Calculated properties

According to PBE+D3(BJ), Cd1 F1 Hg1 Sb1 in #187 has a cell volume of 107.3 Å³ and a number of formula units Z of 1. According to r2SCAN+rVV10, zinc-blende magnesium sulphide has a cell volume of 180.1 Å³ and a number of atoms in the cell of 8. At the r2SCAN meta-GGA level, Mg1 Ru2 V1 in #225 shows a cell volume (16 atoms) of 220.5 Å³. According to r2SCAN meta-GGA, Ge3 In2 O18 Te3 in #150 has a cell volume (Z = 1) of 280.5 Å³ and a volume per atom of 10.79 Å³. According to r2SCAN+U, iron trifluoride in #62 has a cell volume of 209.8 Å³ and a number of atoms in the cell of 16. At the r2SCAN meta-GGA level, B2 Re1 V1 in #38 shows a cell volume (8 atoms) of 75.20 Å³. According to HSE06 hybrid DFT, Ag2 Al1 Ca3 in #123 has a cell volume of 157.3 Å³, a number of formula units Z of 1 and a volume per atom of 26.22 Å³. At the r2SCAN+rVV10 level, C9H10N4O2 in P-1 shows a cell volume of 459.0 Å³, a number of formula units Z of 2 and a volume per atom of 9.180 Å³. According to HSE06 hybrid DFT, pyrite-type silicon diarsenide has a cell volume (12 atoms) of 218.3 Å³ and a volume per atom of 18.19 Å³. At the r2SCAN meta-GGA level, Al4 Ca1 Pd1 in #63 shows a cell volume of 447.8 Å³ and a number of formula units Z of 4. At the r2SCAN meta-GGA level, Nb1 Ta6 in #148 shows a cell volume (hexagonal axes) of 378.0 Å³ and a number of atoms in the cell of 21. According to r2SCAN meta-GGA, Ba1 C2 Fe1 O6 in #148 has a cell volume (hexagonal axes, 30 atoms) of 373.8 Å³. According to DFT (PBEsol), Ca4Hg3Fe2O10 in R-3m has a cell volume (hexagonal axes) of 857.3 Å³, a number of atoms in the cell of 57 and a volume per atom of 15.04 Å³. At the r2SCAN+U level, Cu2 Ir1 O6 Zn1 in #1 shows a cell volume of 107.2 Å³, a number of atoms in the cell of 10 and a volume per atom of 10.72 Å³. According to r2SCAN+rVV10, AcBr2F in R3m has a cell volume (hexagonal axes, 12 atoms) of 345.2 Å³ and a volume per atom of 28.77 Å³. At the r2SCAN meta-GGA level, Co3 Th1 in #12 shows a cell volume of 366.5 Å³ and a number of atoms in the cell of 24. According to r2SCAN+rVV10, SrYAuTe3 in Cmcm has a cell volume (Z = 4) of 723.4 Å³ and a volume per atom of 30.14 Å³. According to SevenNet-l3i5 (machine-learned potential), As2 Ni1 Ta6 in #189 has a cell volume (9 atoms) of 150.1 Å³. According to PBE+U, Co1 Cu1 F5 in #62 has a cell volume of 369.0 Å³ and a number of formula units Z of 4. At the r2SCAN meta-GGA level, La1 Lu2 Nb1 O7 in #63 shows a cell volume of 584.0 Å³, a number of formula units Z of 4 and a volume per atom of 13.27 Å³. At the r2SCAN+U+rVV10 level, Cl8 Fe2 Pd1 Rb1 in #12 shows a cell volume of 650.2 Å³ and a number of atoms in the cell of 24. According to r2SCAN meta-GGA, Al1 Hf1 O6 Ta1 in #60 has a cell volume (Z = 4) of 389.2 Å³ and a volume per atom of 10.81 Å³. According to r2SCAN meta-GGA, Cu1 Rh1 Ti2 in #139 has a cell volume (Z = 4) of 232.5 Å³. According to r2SCAN meta-GGA, Hf2Ti4BiSb in P-1 has a cell volume (16 atoms) of 319.0 Å³ and a volume per atom of 19.94 Å³. According to SevenNet-l3i5+D3(BJ) (machine-learned potential), BiTeF in P3m1 has a cell volume (Z = 1) of 73.96 Å³ and a volume per atom of 24.65 Å³. At the r2SCAN+rVV10 level, Cs2 Ge3 O7 in #113 shows a cell volume (Z = 2) of 424.6 Å³. According to SevenNet-l3i5 (machine-learned potential), C11b Cr₂Al has a cell volume (6 atoms) of 75.64 Å³ and a volume per atom of 12.61 Å³. At the r2SCAN meta-GGA level, Hf1 Ir6 Mo1 in #225 shows a cell volume (Z = 4) of 474.6 Å³. At the HSE06+D3(BJ) level, HgGaBr4 in P-1 shows a cell volume (12 atoms) of 365.1 Å³ and a volume per atom of 30.43 Å³. According to r2SCAN+rVV10, KNH2SeO3 in P21/c has a cell volume of 418.2 Å³ and a number of atoms in the cell of 32. According to HSE06 hybrid DFT, Cu7 Ge4 In1 Mn4 Se16 in #1 has a cell volume of 757.8 Å³, a number of formula units Z of 1 and a volume per atom of 23.68 Å³. According to r2SCAN meta-GGA, Wadsley–Roth titanium niobium oxide has a cell volume of 803.4 Å³ and a number of atoms in the cell of 60.